First-principles data

rutile platinum dioxide was studied in DFT (r2SCAN), where its total spin moment equals 0.00 μB/formula unit.

Within r2SCAN+U, K2NiF6 (Fm-3m) is found to have a total magnetic moment of 0.00 μB/formula unit.

PrZn3WN5 (P2_1) was studied in DFT (r2SCAN) (remark: 4f moments left out), where its magnetic moment equals 0.00 μB per formula unit.

Within r2SCAN+U, Li2MnSiO4 (Pc) is found to have a net moment of 0.00 μB/formula unit.